Computed values

LDA predicts that B2NP (Pmm2) has a harmonic mean of the directional hole effective masses of 0.491 m0.
a symmetry test for piezoelectricity gives Sr2H3Br (P-3m1) a maximum piezoelectric energy-harvesting FOM (e31,f)²/(ε_0ε_r) of 0.0 GPa, a hydrostatic charge constant (d_h) of 0.0 pC/N, a largest shear component of the piezoelectric tensor d_ij of 0.0 pC/N and a highest piezoelectric coupling k² for thickness-shear vibration of 0.0 %.